DFT results

formula	symmetry	case	method	remark	result
rhombohedral TaAg$_2$SbO$_6$	R$\bar{3}$	-	r2SCAN+rVV10	-	theoretical band gap 2.43 eV
trigonal B$_2$OS$_2$	P$\bar{3}$m1	-	hybrid DFT (HSE06)	-	theoretical band gap 4.20 eV
monoclinic WK$_2$OF$_6$	Cm	-	r2SCAN+U+rVV10	-	V/N 18.0 Å^3/atom
ZnSe	-	(Va$_{\mathrm{Se}}$ + Al$_{\mathrm{Zn}}$) complex	hybrid DFT (HSE06)	the host may rearrange around Al_Zn–v_Se(0)	metastable (+1/0) charge transition level above the VBM 2.22 eV; metastable (+1/0) charge transition level below the CBM 0.20 eV